Simulation summary

Calculations on tetragonal Mn₁₃O₂₄P₂ (I4̄c2) with r²SCAN+U yield a conventional cell volume of 1668 Å³ and a number of formula units Z of 4.